Simulation summary

compound; space group; functional; result
AlNb; Cmmm; DFT-r2SCAN; "states at the Fermi level per eV per atom of its element (Nb 4d) 0.63; states at the Fermi level per eV per atom of its element (Al 3p) 0.093"
MnRhGe; P63/mmc; DFT-r2SCAN; "states at the Fermi level per eV per atom of its element (Mn 3d) 0.31; states at the Fermi level per eV per atom of its element (Rh 4d) 0.47; states at the Fermi level per eV per atom of its element (Ge 4s) 0.039; states at the Fermi level per eV per atom of its element (Ge 4p) 0.31"